Calculated properties

Task: estimate the r²SCAN+rVV10 result for glassy C-H (48 at.% H, balance C, ρ = 1.716 g/cm³) (remark: a learned potential made the glass; this method failed its lab check; its conductivities tend to be low).
Answer: Allen-Feldman thermal conductivity at room temperature 0.886 W/mK and thermal diffusivity at room temperature 0.477 mm²/s

Task: estimate the DFT-HSE06 result for trigonal TaDyN2Se (#156) (remark: 4f levels left out).
Answer: calculated band gap 1.29 eV

Q: What does DFT-HSE06 give for orthorhombic Zr3CuN (#47)?
A: The softest optical mode frequency at q = 0 (negative if unstable) is 74.59 cm⁻¹.

Q: What does r²SCAN+rVV10 give for Fm-3m NiO(100) on F-43m BeTe(100)?
A: The separation work is 1.47 J m⁻², the shortest interatomic distance across the interface is 1.53 Å and the potential step due to the interface dipole is -1.99 eV.